With PBE, we obtain for half-Heusler MnNiSb in F-43m a volume of the conventional unit cell (Z = 4) of 206.4 Å³. With r²SCAN, we obtain for Bi5I5S3Se2 in Cm, #8 a volume of the conventional unit cell (30 atoms) of 1063 Å³. With r2SCAN+U, we obtain for Na2PuBr2Cl4 in C2/m a volume of the conventional unit cell of 547.0 Å³, a number of formula units Z of 2 and a volume per atom of 30.39 Å³. With r²SCAN, we obtain for GaSiZr in P-6m2, #187 a volume of the conventional unit cell (3 atoms) of 51.32 Å³ and a volume per atom of 17.11 Å³. With HSE06, we obtain for CdHg3S5Zn in R3m, #160 a volume of the conventional unit cell (hexagonal axes, 30 atoms) of 739.1 Å³ and a volume per atom of 24.64 Å³. Calculations on P4O6 in P21/m with HSE06+D3 yield a volume of the conventional unit cell (20 atoms) of 298.8 Å³. Calculations on As6Cu6HfZr2 in P-31m, #162 with PBEsol yield a volume of the conventional unit cell (15 atoms) of 251.0 Å³. With WC, we obtain for Nb2Si6W in C222, #21 a volume of the conventional unit cell of 253.6 Å³ and a number of atoms in the cell of 18. With PBE+D3(BJ), we obtain for Se5Ta2 in C2/m, #12 a volume of the conventional unit cell (Z = 2) of 300.9 Å³. Calculations on BrC7F4N in Pna2_1, #33 with HSE06+D3 yield a volume of the conventional unit cell (Z = 4) of 758.9 Å³ and a volume per atom of 14.60 Å³. With r²SCAN, we obtain for Ca4Cd3Hf8O24Zn in Pm, #6 a volume of the conventional unit cell of 501.2 Å³, a number of formula units Z of 1 and a volume per atom of 12.53 Å³. With PBEsol, we obtain for η-AuSn4 in Ccce, #68 a volume of the conventional unit cell (20 atoms) of 496.7 Å³. Calculations on BrCl2Cr in C2/m, #12 with r2SCAN+U+rVV10 yield a volume of the conventional unit cell (16 atoms) of 379.5 Å³. With r2SCAN+rVV10, we obtain for CSe2 in P-3m1, #164 a volume of the conventional unit cell of 50.36 Å³ and a number of formula units Z of 1. With r2SCAN+U, we obtain for O8Rb2V3 in P4bm, #100 a volume of the conventional unit cell of 444.3 Å³ and a number of formula units Z of 2. With HSE06, we obtain for GeN2OSi in P1, #1 a volume of the conventional unit cell (10 atoms) of 122.4 Å³ and a volume per atom of 12.24 Å³. Calculations on NbRu3 in P63/mmc with r²SCAN yield a volume of the conventional unit cell (Z = 2) of 116.2 Å³. With r²SCAN, we obtain for Pd6Sb2Sn in P-62m, #189 a volume of the conventional unit cell (Z = 1) of 154.7 Å³ and a volume per atom of 17.19 Å³. With r²SCAN, we obtain for HfTe2 in Fd-3m, #227 a volume of the conventional unit cell (Z = 16) of 1537 Å³. Calculations on CaRu2GeAs in I4mm with r²SCAN yield a volume of the conventional unit cell of 179.8 Å³, a number of formula units Z of 2 and a volume per atom of 17.98 Å³. Calculations on As2LaNi4 in R-3m, #166 with r²SCAN yield a volume of the conventional unit cell (hexagonal axes, 21 atoms) of 319.8 Å³. Calculations on As2Y3 in R-3m, #166 with r²SCAN yield a volume of the conventional unit cell (hexagonal axes, 15 atoms) of 420.3 Å³. With optB88-vdW, we obtain for Pb3S2Se4Zn3 in P3m1, #156 a volume of the conventional unit cell (Z = 1) of 356.5 Å³. With PBE, we obtain for Cl2Co in P4_2/mnm, #136 a volume of the conventional unit cell (Z = 2) of 119.8 Å³. With PBEsol, we obtain for PdNiIn2Bi in P3m1 a volume of the conventional unit cell of 101.1 Å³ and a number of formula units Z of 1. Calculations on Cl6HfRu in P-31m, #162 with r2SCAN+rVV10 yield a volume of the conventional unit cell (8 atoms) of 192.1 Å³ and a volume per atom of 24.01 Å³. With PBEsol, we obtain for BiCdSbSn in R3m, #160 a volume of the conventional unit cell (hexagonal axes, Z = 3) of 427.6 Å³. With r2SCAN+rVV10, we obtain for ordered RaSe0.5S0.5 in R-3m, #166 a volume of the conventional unit cell (hexagonal axes, 12 atoms) of 449.9 Å³. With HSE06, we obtain for Cu2Pt7 in P-31m, #162 a volume of the conventional unit cell (9 atoms) of 130.6 Å³. Calculations on NbRh in P2/m, #10 with r2SCAN+D3(BJ) yield a volume of the conventional unit cell of 92.66 Å³ and a number of atoms in the cell of 6. With PBE+U, we obtain for Cr2F7Na in C2/c, #15 a volume of the conventional unit cell (Z = 4) of 518.4 Å³. Calculations on As4BeGe2Zn in I-4, #82 with r²SCAN yield a volume of the conventional unit cell of 338.0 Å³ and a number of formula units Z of 2.